Computed values

Within r2SCAN+U, Ta₂CoMg₂O₈ (#15) (at 600 K) is found to have a lattice thermal conductivity within one 100 nm grain (a) of 2.0 W/(m K), a lattice thermal conductivity within one 100 nm grain (b) of 2.3 W/(m K) and a lattice thermal conductivity within one 100 nm grain (c) of 2.9 W/(m K).
Within r2SCAN+rVV10, Ga–As–Se–S glass (20 at.% Ga, 22 at.% As, 36 at.% Se and 22 at.% S) (remark: a learned potential made the glass; this method failed its lab check; its conductivities tend to be low) is found to have a Allen-Feldman thermal conductivity at 300 K of 0.189 W/(m K) and a thermal diffusivity at 300 K of 0.130 mm²/s.
Within PBEsol, CdYAsO (#129) is found to have a volume of 18.4 Å³/atom.
K2NiF4-type calcium orthosilicate was studied in PBEsol, where its mean lattice thermal conductivity at 300 K equals 13.85 W/(m K), its lattice thermal conductivity across the c axis at 300 K equals 15.24 W/(m K), its lattice thermal conductivity along the c axis at 300 K equals 11.07 W/(m K) and its mean lattice thermal conductivity at 300 K with a single isotope of each element equals 14.02 W/(m K).
Within r2SCAN+rVV10, Rb2PbI2F2 (I4/mmm) is found to have a nearest neighbours (Pb–F) of 2.45 Å, a nearest neighbours (Pb–I) of 3.20 Å and a nearest neighbours (Rb–F) of 3.21 Å.
Within r²SCAN, AlCu₄Zr (#191) is found to have a volume of 14.2 Å³/atom.
Within PBEsol + SOC, ε-Ag3Sn (Pmmn) is found to have a phonon energy below which half of the resistivity at 77 K lies of 9.2 meV.
Within r²SCAN, GaCu₂Se₂S (#9) (remark: metallic, and in good metals electrons carry most of the heat) is found to have a bulk over shear modulus of 2.83, a longitudinal sound speed of 4.58 km/s, a transverse sound speed of 2.25 km/s, a mean sound speed of 2.52 km/s, a Debye temperature of 276 K and a minimum lattice thermal conductivity of 0.68 W/(m K).
RhBa₂KH₈ (#164) was studied in r²SCAN, where its nearest neighbours (Rh–H) equals 1.65 Å, its nearest neighbours (Ba–H) equals 2.65 Å and its nearest neighbours (K–H) equals 3.09 Å.
Within PBE0, ZnMn2O4 (I41/amd) is found to have a spin moment of Mn of 3.30 μB.
Within HSE06 + SOC, the Zn₀.₇₅Cd₀.₂₅S₀.₇₅Te₀.₂₅/Hg₀.₅₆₂₅Zn₀.₁₂₅Mg₀.₃₁₂₅S₀.₈₇₅Se₀.₁₂₅ heterojunction, coherently strained to (001)-oriented GaAs is found to have an electron barrier from the first layer into the second of -0.958 eV, a hole barrier from the first layer into the second of 0.537 eV, a calculated first layer's gap of 1.965 eV and a calculated second layer's gap of 1.544 eV.
Within SevenNet-l3i5 (machine-learned potential), Ni₃La₂Si (#187) is found to have an elastic constant C44 of 16.83 GPa, a Poisson's ratio (Hill average) of 0.406, a longitudinal speed of sound in a polycrystal of 4.105 km/s, a transverse speed of sound in a polycrystal of 1.631 km/s and an elastic Debye temperature of 204.1 K.
CoFeHf₂ (#123) was studied in r²SCAN, where its field gradient Vzz (Hf) equals -0.07 ×10²¹ V/m², its field gradient's asymmetry (Hf) equals 0.00, its quadrupole coupling size (Hf) equals 5.98 MHz, its highest NQR line (Hf) equals 1.28 MHz, its field gradient Vzz (Fe) equals 0.83 ×10²¹ V/m² and its field gradient's asymmetry (Fe) equals 0.00.
Within r²SCAN, Fe₁₅Ge (#65) is found to have a volume of 11.8 Å³/atom.
Within r²SCAN, Yb2Co12P7 (P-6) is found to have a formation energy of -0.69 eV/atom.
Within r2SCAN + SOC, n-type carriers in GaAuSe₂ (#84) is found to have a highest power factor over relaxation time (300 K) of 4.3 ×10¹⁰ W/(m K² s), a highest power factor over relaxation time (600 K) of 15 ×10¹⁰ W/(m K² s) and a highest power factor over relaxation time (900 K) of 30 ×10¹⁰ W/(m K² s).